Calculated properties

| Formula | Space group | Functional | Remark | Result | measured |
|---|---|---|---|---|---|
| NaCuHfS3 | Cmcm, No. 63 | DFT-r2SCAN | - | ΔE_hull 7 meV atom⁻¹; energy of cohesion 4.76 eV/atom; D_calc 5.18 g cm⁻³; energy of formation including the spin-orbit interaction -1.396 eV/atom | - |
| rhombohedral perovskite lanthanum chromite | - | r²SCAN+U | - | ΔE_hull 0.0 meV atom⁻¹; D_calc 6.75 g cm⁻³ | LaCrO3 (Pnma): density = 6.65 g/cm³ (theoretical full density) |
| AgS2O6Cl2 | P-1, No. 2 | r²SCAN+rVV10 | - | ΔE_hull 38 meV atom⁻¹; energy of cohesion 3.61 eV/atom; D_calc 2.69 g cm⁻³ | - |
| RbCo5S8 | C2/m | DFT-r2SCAN | - | ΔE_hull 15 meV atom⁻¹; energy of cohesion 4.03 eV/atom; D_calc 4.62 g cm⁻³ | - |
| C28H28N2NiO2S4 | P-1, No. 2 | r²SCAN+rVV10 | - | ΔE_hull 183 meV atom⁻¹; energy of cohesion 4.91 eV/atom; D_calc 1.53 g cm⁻³ | - |
| Na2Ca3PuO6 | C2/m, No. 12 | r²SCAN+U | - | ΔE_hull 0.0 meV atom⁻¹; D_calc 5.12 g cm⁻³ | - |
| Fr2GaAlSe4 | C2, No. 5 | r²SCAN+rVV10 | - | ΔE_hull 2 meV atom⁻¹; D_calc 5.17 g cm⁻³; energy of formation including the spin-orbit interaction -1.243 eV/atom | - |
| Cd4PoSe3 | Pmm2 | r²SCAN+rVV10 | - | ΔE_hull 17 meV atom⁻¹; energy of cohesion 2.59 eV/atom; D_calc 6.10 g cm⁻³; energy of formation including the spin-orbit interaction -0.578 eV/atom | - |
| AgPd2F6 | C2/m, No. 12 | DFT-r2SCAN | - | ΔE_hull 104 meV atom⁻¹; energy of cohesion 3.14 eV/atom; D_calc 4.77 g cm⁻³ | - |
| HgScF5 | Immm, No. 71 | r²SCAN+rVV10 | - | ΔE_hull 65 meV atom⁻¹; energy of cohesion 4.43 eV/atom; D_calc 5.04 g cm⁻³; energy of formation including the spin-orbit interaction -3.084 eV/atom | - |
| CaCrO2Br | C2/m, No. 12 | r²SCAN+U | - | ΔE_hull 93 meV atom⁻¹; D_calc 4.02 g cm⁻³ | - |
| Sr2PtO4 | I41/acd, No. 142 | DFT-r2SCAN | - | ΔE_hull 12 meV atom⁻¹; energy of cohesion 5.06 eV/atom; D_calc 7.34 g cm⁻³; energy of formation including the spin-orbit interaction -2.125 eV/atom | - |
| Rb2Pt3Se4 | Fmmm, No. 69 | r²SCAN+rVV10 | - | ΔE_hull 15 meV atom⁻¹; energy of cohesion 4.19 eV/atom; D_calc 7.42 g cm⁻³; energy of formation including the spin-orbit interaction -0.738 eV/atom | - |
| TlSr2YCu2O7 | Pmm2 | DFT-r2SCAN | - | ΔE_hull 0.0 meV atom⁻¹; energy of cohesion 4.99 eV/atom; D_calc 6.79 g cm⁻³; energy of formation including the spin-orbit interaction -2.103 eV/atom | - |
| IrBr2Cl | C2/m, No. 12 | r²SCAN+rVV10 | - | ΔE_hull 6 meV atom⁻¹; energy of cohesion 3.48 eV/atom; D_calc 6.43 g cm⁻³; energy of formation including the spin-orbit interaction -0.511 eV/atom | - |
| Sm2SeO6 | P21/c, No. 14 | DFT-r2SCAN | 4f levels left out | ΔE_hull 0.0 meV atom⁻¹; D_calc 6.86 g cm⁻³ | - |
| MgBeS2 | I-42d, No. 122 | DFT-r2SCAN | - | ΔE_hull 63 meV atom⁻¹; energy of cohesion 4.24 eV/atom; D_calc 2.23 g cm⁻³ | - |
| CoAlO3 | R-3, No. 148 | r²SCAN+U | - | ΔE_hull 48 meV atom⁻¹; D_calc 5.21 g cm⁻³ | - |
| PuTaO4 | P2/c, No. 13 | DFT-r2SCAN | - | ΔE_hull 5 meV atom⁻¹; energy of cohesion 7.12 eV/atom; D_calc 10.29 g cm⁻³; energy of formation including the spin-orbit interaction -3.343 eV/atom | - |
| CsH5I2O6F4 | P21/c | DFT-r2SCAN | - | ΔE_hull 0.0 meV atom⁻¹; energy of cohesion 3.20 eV/atom; D_calc 3.78 g cm⁻³; energy of formation including the spin-orbit interaction -1.228 eV/atom | - |
| Sr5O(AsO4)3 | P63/m | DFT-r2SCAN | - | ΔE_hull 21 meV atom⁻¹; energy of cohesion 5.06 eV/atom; D_calc 4.45 g cm⁻³ | - |
| Cs2InTiBr6 | C2/m, No. 12 | r²SCAN+U+rVV10 | - | ΔE_hull 51 meV atom⁻¹; D_calc 3.99 g cm⁻³ | - |
| Ca4AsSe2I | P2/m, No. 10 | r²SCAN+rVV10 | - | ΔE_hull 65 meV atom⁻¹; energy of cohesion 4.28 eV/atom; D_calc 3.90 g cm⁻³; energy of formation including the spin-orbit interaction -1.925 eV/atom | - |
| Li2NpMo2O10 | P-1, No. 2 | DFT-r2SCAN | - | ΔE_hull 0.0 meV atom⁻¹; energy of cohesion 5.59 eV/atom; D_calc 4.44 g cm⁻³; energy of formation including the spin-orbit interaction -2.457 eV/atom | - |